{"compound": "Ti2Nb3Co4CuGe5", "space_group": "I-4m2", "method": "r2SCAN, harmonic, at constant volume", "harmonic heat capacity at 298 K by r2SCAN [J/(mol K)]": 339}
{"compound": "ScCoIrB2", "space_group": "I-4m2", "method": "r2SCAN", "energy above hull [meV/atom]": 40, "cohesive energy [eV/atom]": 6.31, "states at Fermi level [per eV per atom]": 0.37, "unenhanced Sommerfeld coefficient [mJ/(mol K²)]": 4.35, "density [g/cm³]": 9.39, "formation energy with spin-orbit coupling [eV/atom]": -0.661}